Calculated properties

* KO3Ta in C2/m, Hf-on-Ta substitution, 1 out of 6: HSE06 hybrid DFT (remark: doubtful: two programs disagree under PBEsol) substitution energy 1.18 eV
* MgNi2Sb2Ti in I-42d, Cu-on-Ni substitution, 1 out of 8: DFT-LDA (remark: doubtful: it includes the strain energy of another functional's geometry) substitution energy 1.20 eV
* A15 Nb3Te, I-on-Te substitution, 1 out of 8: DFT (PBEsol) substitution energy 1.80 eV
* HfO9Pb3Zr2 in P3m1, Sn-on-Pb substitution (site 3 of 3), 1 out of 9: WC (remark: doubtful: it includes the strain energy of another functional's geometry) substitution energy 0.19 eV
* Ti2Mo3Si3 in C2/c, Ag substituting for Ti, 1 in 8: DFT (PBEsol) substitution energy 2.57 eV
* CGe3Y5 in P63/mcm, As-on-Ge substitution, 1 out of 12: HSE06 hybrid DFT (remark: doubtful: it includes the strain energy of another functional's geometry) substitution energy -1.43 eV
* CuGa2V in P4/mmm, Pd-on-Cu substitution, 1 out of 8: DFT (PBEsol) substitution energy -0.61 eV
* Pb4SSe2Te in R3m, Na-on-Pb substitution (next to 3 Se and 3 Te), 1 out of 16: PET-MAD-S 1.6 (machine-learned potential) substitution energy -1.18 eV
* HfNi2Rh in P4/mmm, Pd-on-Rh substitution, 1 out of 8: r2SCAN meta-GGA substitution energy 0.12 eV
* BaPd2Al3 in Cmcm, Ag substituting for Pd, 1 in 8: PET-MAD-S 1.6 (machine-learned potential) substitution energy 1.42 eV
* C2NaO2 in P21/c, K-on-Na substitution, 1 out of 8: HSE06 hybrid DFT (remark: doubtful: it includes the strain energy of another functional's geometry) substitution energy 0.00 eV
* Au2Nb in P6/mmm, W-on-Nb substitution, 1 out of 9: MACE-MPA-0 (machine-learned potential) substitution energy 1.90 eV
* anticotunnite Mg2Si, Pb-on-Mg substitution (12-fold site), 1 out of 16: OFR2 (remark: doubtful: it includes the strain energy of another functional's geometry) substitution energy 1.32 eV
* AgIBr2 in C2/m, Hg substituting for Ag, 1 in 8: HSE06 hybrid DFT (remark: doubtful) substitution energy 0.71 eV
* CdGeN2 in I-42d, Zn-on-Cd substitution, 1 out of 10: DFT-LDA (remark: doubtful: it includes the strain energy of another functional's geometry) substitution energy -0.71 eV
* Hf2N3Zr2 in Cm, S-on-N substitution (site 3 of 6), 1 out of 18: r2SCAN meta-GGA substitution energy 2.11 eV
* beta-GaSe in P63/mmc, Ti substituting for Ga, 1 in 16: r²SCAN+D3(BJ) substitution energy 0.58 eV
* Co2Si2Zr in I4/mmm, Sr-on-Zr substitution, 1 out of 5: r2SCAN meta-GGA substitution energy 2.31 eV
* HfZr2PtAu2Al3 in Amm2, Ni substituting for Au, 1 in 8: DFT (PBEsol) substitution energy 0.26 eV
* Ba2Ag4SbAs3 in C222, Sn substituting for As (5-fold site), 1 in 9: r2SCAN meta-GGA (remark: doubtful: it includes the strain energy of another functional's geometry) substitution energy 0.88 eV
* CaGeMg in P4/nmm, P-on-Ge substitution, 1 out of 8: DFT (PBEsol) substitution energy -0.47 eV
* Li2O6TeTi in R3, Zr-on-Ti substitution, 1 out of 4: HSE06 hybrid DFT (remark: doubtful: it includes the strain energy of another functional's geometry) substitution energy -0.93 eV
* AuCZr2 in P63/mmc, Si-on-C substitution, 1 out of 8: DFT (PBEsol) substitution energy 1.96 eV
* Be4FeSi in F-43m, Ru-on-Fe substitution, 1 out of 8: HSE06 hybrid DFT substitution energy -2.42 eV